| Crystal | Space group | System | Theory | Remark | Result |
|---|---|---|---|---|---|
| KCrP₂O₇ | P2₁/c | - | r²SCAN+U shifted to the HSE06 gap | - | E_onset (direct absorption, α = 1/μm) 5.30 eV; calculated blueshift of the absorption onset from the bandgap 0.00 eV; E_onset (direct absorption, α = 10/μm) 5.78 eV; α_dir(589 nm) 0.00 per μm; maximum theoretical PV efficiency for a 0.5-micrometer-thick absorber (direct absorption only) 0.0 % |
| Re3HS4 | C2/m | - | r²SCAN + spin-orbit coupling | - | r2SCAN+SOC band gap 1.24 eV |
| SrAg₂SiSe₂S₂ | C2 | - | HSE06 + spin-orbit coupling | - | intrinsic conductivity normalised by the scattering time τ along the axis of highest σ at 900 K 0.0010 ×10¹⁸ per Ω m s; undoped electrical conductivity over relaxation time along the second principal axis at 900 K 0.00075 ×10¹⁸ per Ω m s; electrical conductivity divided by relaxation time (undoped, third-best conducting axis, 900 K) 0.00043 ×10¹⁸ per Ω m s |
| Mo₃SeBr₇ | P3m1 | - | r²SCAN+U+rVV10 | - | DOS effective mass m_d* of the conduction band 2.6 m₀; 300 K effective density of conduction-band states N_C 1e+20 cm^-3; separation between the lowest conduction band and the next one of the same spin 0.05 eV; energy separation to the opposite-spin conduction band minimum 0.31 eV; m_h* 5.4 m₀; valence-band density-of-states effective mass 5.7 m₀ |
| ZnIn12Bi3 | P4/mmm | - | DFT (r2SCAN) | - | spectral reflectance R(λ) at 450 nm 83 %; spectral reflectance R(λ) at 550 nm 81 %; spectral reflectance R(λ) at 633 nm 81 %; spectral reflectance R(λ) at 650 nm 82 % |
| ScSiSe | P4/nmm | spin-orbit: if heavy | DFT (r2SCAN) | - | r2SCAN electron-phonon resistivity at room temperature in the lowest-resistivity direction, including any SOC correction 16.79 uOhm cm; resistivity along the most resistive direction divided by that along the least resistive (r²SCAN, any spin-orbit correction included) 9.91; Ziman resistivity ρ_e-ph at T = 77 K (r²SCAN plus SOC correction, if any) 2.55 uOhm cm; r2SCAN phonon-limited temperature coefficient of resistivity α at room temperature with any correction for spin-orbit coupling 0.387 % per K; electron transport relaxation time τ_tr at room temperature (Drude model, r2SCAN, incl. any SOC correction) 7.9 fs; bare plasma frequency from the r2SCAN functional, after any correction for spin-orbit effects 5.07 eV |
| ZnScN | P6₃/mmc | - | DFT (r2SCAN) | - | enthalpy of formation -0.68 eV/atom |
| MgAuZn₄ | Cmcm | - | DFT (r2SCAN) | - | wavelength of the reflectance dip 510 nm; minimum reflectance of the dip 76 % |
| Rb₃ErV₂O₈ | P3̄m1 | - | PBEsol+SOC | not the ground state | magnetic moment per atom 0.20 μB per atom |
| PdCu₃Zn₄ | P4/mmm | - | DFT (r2SCAN) | - | spectral reflectance R(λ) at 450 nm 29 %; spectral reflectance R(λ) at 550 nm 88 %; spectral reflectance R(λ) at 633 nm 93 %; spectral reflectance R(λ) at 650 nm 94 % |
| C₈H₁₄Cu₂N₆O₅ | C2/c | - | hybrid DFT (HSE06) | - | size of the largest magnetic moment inside any copper atomic sphere 0.69 μ_B |
| YAl₂CmO₆ | Imm2 | - | hybrid DFT (HSE06) | - | calculated smallest direct band-gap energy E_g,dir 5.04 eV; calculated SOC-corrected band gap 4.60 eV |
| C17H13FO2 | P-1 | - | r²SCAN+rVV10 | - | Pugh ratio (K/G) 2.89; longitudinal sound velocity v_L 3.66 km/s; v_t 1.78 km/s; Debye sound velocity v_D 2.00 km/s; Θ_D 285 K; lower limit of lattice thermal conductivity 0.92 W m-1 K-1 |
| Ag₂GaAlS₄ | I4̄ | Mg at the Ga position | r²SCAN with HSE06 band edges | further charges may be stable | no. of unpaired electrons for defect charge 0 1; no. of unpaired electrons for defect charge -1 0.00 |
| BaLaSn3 | Cmcm | - | DFT (r2SCAN) | - | DOS at E_F with SOC 0.46 per eV per atom |
| RbInAsH | P3m1 | - | DFT-PBEsol | doubtful | mean electronic dielectric constant ε_∞ 8.802; zero-frequency electronic refractive index (directional average) 2.967 |